DFT results

compound & space group & method & remark & result \\
\hline
HfTiW2Si2 & Amm2 & GGA-PBEsol & - & unit-cell volume 185.7 Å³; number of atoms in the cell 12; volume per atom 15.48 Å³ \\
Cs2NaCrP2 & Ibam & r²SCAN+rVV10 & - & cell volume (24 atoms) 679.7 Å³ \\
cobalt phosphide Co9P & C2/m & r²SCAN & - & volume of the conventional unit cell (40 atoms) 434.0 Å³; volume per atom 10.85 Å³ \\
manganese iron fluoride Mn2FeF6 & P4_2/mnm & PBE+U & - & volume of the conventional unit cell 244.3 Å³; number of atoms in the cell 18; volume per atom 13.57 Å³ \\
magnesium cadmium oxide Mg3CdO4 & P-43m & MACE-MPA-0+D3(BJ) (machine-learned potential) & - & unit-cell volume 103.4 Å³; number of atoms in the cell 8 \\
Mn-Pt compound MnPt3 & P4/mmm & PET-OMat-S (machine-learned potential) & not the ground state & unit cell volume (Z = 1) 56.92 Å³ \\
L12 Pt3Pb & - & PET-MAD-S 1.6 (machine-learned potential) & - & unit cell volume 69.36 Å³; number of formula units Z 1; volume per atom 17.34 Å³ \\
ScAlN2 & Pca21 & r²SCAN & - & unit cell volume 190.4 Å³; number of formula units Z 4 \\
cesium sodium bromide Cs2Na3Br5 & C2/m & GGA-PBEsol & - & volume of the conventional unit cell 683.7 Å³; number of atoms in the cell 20 \\
CdHg4Se3Te2 & Cm & Stillinger-Weber (force field) & - & conventional cell volume 605.7 Å³; number of formula units Z 2; volume per atom 30.29 Å³ \\
Ni-Pt-Ag-Be compound Ni8Pt19Ag8Be & P-3m1 & r²SCAN & - & volume of the unit cell 528.8 Å³; number of formula units Z 1 \\
ScPdPtSn & F-43m & HSE12s+SOC & - & cell volume V (16 atoms) 279.3 Å³ \\
Ba2Pd2Si3Ge3 & C2 & HSE & - & volume of the unit cell (20 atoms) 412.2 Å³ \\
Y-Ru-Zn compound Y3Ru2Zn & P4/mmm & PET-OMat-S (machine-learned potential) & - & unit cell volume (Z = 1) 125.7 Å³ \\
lanthanum indium niobium oxide La7InNb24O72 & P1 & r²SCAN & - & conventional cell volume 1449 Å³; number of atoms in the cell 104; volume per atom 13.93 Å³ \\
In2GaNAs2 & Imm2 & LDA & - & cell volume V 251.5 Å³; number of atoms in the cell 12; volume per atom 20.96 Å³ \\